First-principles data

PbCeCu$_{2}$Cl$_{8}$ in No. 2 was studied in r2SCAN+rVV10, where its DOS spin polarization at E$_{F}$ equals 100 %.